Calculated properties

Crystal & Space group & Functional & Remark & Result \\
\hline
HfZrO4 & I41md & DFT (r2SCAN) & signs depend on the cell's orientation & d33 (SHG) -0.05 pm/V; d31 (SHG) -0.03 pm/V \\
AsBa₂Ca₂OSb & I4mm, No. 107 & DFT (r2SCAN) & signs depend on the cell's orientation & d31 (SHG) -14.7 pm/V; d33 (SHG) 2.32 pm/V \\
Ga8As7P & F-43m & DFT (r2SCAN) & signs depend on the cell's orientation & d14 (SHG) -96.6 pm/V \\
Cu₃NbS₂Se₂ & Cmm2, No. 35 & DFT (r2SCAN) & signs depend on the cell's orientation & d31 (SHG) 10.8 pm/V; d32 (SHG) -8.61 pm/V; d33 (SHG) -7.02 pm/V \\
CSi & P3m1, No. 156 & DFT (r2SCAN) & signs depend on the cell's orientation & d33 (SHG) 9.45 pm/V; d31 (SHG) -5.52 pm/V; d22 (SHG) -4.77 pm/V \\
hexagonal TeZn & P6₃mc, No. 186 & DFT (r2SCAN) & signs depend on the cell's orientation & d33 (SHG) 59.9 pm/V; d31 (SHG) -21.0 pm/V \\
Bi₂CrO₆ & Aea2, No. 41 & DFT (r2SCAN) & signs depend on the cell's orientation & d33 (SHG) 8.31 pm/V; d32 (SHG) 7.34 pm/V; d31 (SHG) 0.17 pm/V \\
Sr5OS4 & I4 & DFT (r2SCAN) & signs depend on the cell's orientation & d33 (SHG) 1.73 pm/V; d31 (SHG) -0.14 pm/V \\
HInO₂ & Pmn2₁, No. 31 & DFT (r2SCAN) & signs depend on the cell's orientation & d31 (SHG) 2.11 pm/V; d32 (SHG) -1.56 pm/V; d33 (SHG) 0.25 pm/V \\
Nb₃O₂₄Y₁₁ & P1, No. 1 & DFT (r2SCAN) & signs depend on the cell's orientation & d32 (SHG) 0.76 pm/V; d33 (SHG) -0.63 pm/V; d23 (SHG) -0.51 pm/V; d11 (SHG) 0.40 pm/V; d12 (SHG) 0.33 pm/V; d22 (SHG) 0.30 pm/V \\
Mg₃Se₄Zn & P4̄3m, No. 215 & DFT (r2SCAN) & signs depend on the cell's orientation & d14 (SHG) 5.52 pm/V \\